TmAgO2 (R-3m) / HSE06 hybrid DFT / volume of the conventional unit cell (hexagonal axes): 189.7 Å³ / number of atoms in the cell: 12
As4In5N (I-4m2, #119) / vdW-DF / unit cell volume (Z = 2): 561.3 Å³
Au4CaMgO8 (I-4, #82) / r2SCAN meta-GGA / unit cell volume (28 atoms): 345.8 Å³
F6FeSn2 (P2_1/c, #14) / r2SCAN+U / cell volume (Z = 2): 341.3 Å³
wurtzite AsIn (P6_3mc, #186) / PET-OMat-S (machine-learned potential) / conventional cell volume: 118.8 Å³ / number of atoms in the cell: 4
CuTiZr2 (P4_2/mmc, #131) / PET-MAD-S 1.6 (machine-learned potential) / unit cell volume (8 atoms): 148.1 Å³ / volume per atom: 18.52 Å³
Al2Y (Fd-3m, #227) / r2SCAN meta-GGA / cell volume: 484.6 Å³ / number of atoms in the cell: 24
Nb2CN (P4/mmm) / SevenNet-0 (machine-learned potential) / unit cell volume (4 atoms): 44.74 Å³ / volume per atom: 11.19 Å³